DFT results

formula & symmetry & system & theory & remark & surface formation energy [J m-2] & observed \\
\hline
A-type Y2O3 & - & (10-11) surface, 5.5 Å film & HSE & - & 1.6 & Y2O3 (cubic, Ia-3): mean surface energy = 1.66 J/m² (surface enthalpy) \\
Hf2Zr2N3 & C2/m & (31-1) surface & GGA-PBEsol & - & 1.8 & - \\
NiPtPb2 & P-3m1 & (11-20) surface, no spin & r²SCAN & - & 0.9 & - \\
BaIn2O4 & P21/c & (011) surface, ending in O (out of BaIn2O2) over BaIn2O (out of BaIn2O2) and 2 O & r²SCAN & - & 1.1 & - \\
InSn & I41/amd & (110) surface, 5.1 Å film & HSE & doubtful: it includes the strain energy of another functional's geometry & 0.4 & - \\
Fe3Al5 & P4/mmm & (110) surface, 8.3 Å film & MEAM (force field) & - & 1.2 & - \\
NaGe2N3 & Cmc21 & (010) surface & r²SCAN & - & 1.5 & - \\
Co2FeAl & Fm-3m & (210) surface & r²SCAN & - & 2.8 & - \\